1. Mg10GdY (C2/m, No. 12): HSE03 (remark: another spin order may be lower) total magnetic moment 7.43 μB/formula unit
2. NbTcB3 (Cmcm, No. 63): r2SCAN meta-GGA total magnetic moment 0.00 μB/formula unit
3. CrAlSe3 (P2_1/m, No. 11): DFT-LDA (remark: other calculations of this phase find no net moment) total magnetic moment 3.0 μB/formula unit
4. La2RuBiO6 (Fm-3m, No. 225): AM05 (remark: another spin order may be lower) total magnetic moment 0.88 μB/formula unit
5. LiSnF3 (P63mc): HSE06+D3 total magnetic moment 0.00 μB/formula unit
6. YV3B4O12 (R32, No. 155): PBE+U (remark: another spin order may be lower) total magnetic moment 2.0 μB/formula unit
7. ScInB (R-3m, No. 166): r2SCAN meta-GGA total magnetic moment 0.00 μB/formula unit
8. Mo3C2H (Immm, No. 71): r2SCAN meta-GGA total magnetic moment 0.00 μB/formula unit
9. Fe5Sn4Si (P4/mmm): WC total magnetic moment 0.00 μB/formula unit
10. RhSiAsP (P2_1, No. 4): r2SCAN meta-GGA total magnetic moment 0.00 μB/formula unit
11. U2O2TeS (P4mm): r2SCAN meta-GGA (remark: the magnetic order is undecided) total magnetic moment 4.00 μB/formula unit
12. Mn2Te3 (R-3): HSE06 hybrid DFT total magnetic moment 0.00 μB/formula unit
13. Hf6Pt7Ge3As4 (R3, No. 146): DFT (PBEsol) total magnetic moment 0.00 μB/formula unit
14. Li8Ta8OS15 (Cm, No. 8): r2SCAN meta-GGA total magnetic moment 0.00 μB/formula unit
15. Ba2Al2GeO3 (R32, No. 155): r2SCAN meta-GGA total magnetic moment 0.00 μB/formula unit
16. tetragonal Mn3Ge (I4/mmm, No. 139): r2SCAN meta-GGA total magnetic moment 1.17 μB/formula unit
17. FeCoPd4Ni10 (C2/m, No. 12): HSE03 (remark: another spin order may be lower) total magnetic moment 14.57 μB/formula unit
18. Ca4Cr6WO16 (C2, No. 5): PBE+U total magnetic moment 0.00 μB/formula unit
19. FePt2 (Immm): DFT (PBEsol) total magnetic moment 3.44 μB/formula unit
20. Hg2BOF3 (Cm, No. 8): r2SCAN+rVV10 total magnetic moment 0.00 μB/formula unit
21. (S2Cl3)2(SO4) (C2, No. 5): PBE+D3 total magnetic moment 0.00 μB/formula unit
22. InHf3N5 (C2/m, No. 12): r2SCAN meta-GGA total magnetic moment 0.00 μB/formula unit
23. Rb2AgIrBr6 (Fm-3m, No. 225): HSEsol total magnetic moment 0.00 μB/formula unit
24. Cu5O2(AsO4)2 (P-1): HSEsol total magnetic moment 0.00 μB/formula unit
25. GeNbO4 (P2_1/c, No. 14): r2SCAN meta-GGA total magnetic moment 0.00 μB/formula unit
26. Lu2HfS5 (C2/m): r2SCAN+D4 total magnetic moment 0.00 μB/formula unit
27. Ag3SF2 (Immm, No. 71): r2SCAN meta-GGA total magnetic moment 0.00 μB/formula unit
28. Pt2TiSiS6 (Pm, No. 6): r2SCAN+rVV10 total magnetic moment 0.00 μB/formula unit
29. Pt6Cu5Ge (Cmmm): r2SCAN meta-GGA total magnetic moment 0.00 μB/formula unit
30. Y3AsSe2 (C2/m): r2SCAN meta-GGA total magnetic moment 0.00 μB/formula unit
31. Li2MgSi (P6_3mc, No. 186): r2SCAN meta-GGA total magnetic moment 0.00 μB/formula unit
32. Ca2RhF8 (C2/m, No. 12): r2SCAN meta-GGA total magnetic moment 1.00 μB/formula unit